BaSr2Hg4 in Immm
functional: GGA-PBEsol
cell volume: 442.5 Å³
number of atoms in the cell: 14

triclinic InNi7Ag23KF48 in P1
functional: r2SCAN+U
unit cell volume (Z = 1): 1088 Å³
volume per atom: 13.60 Å³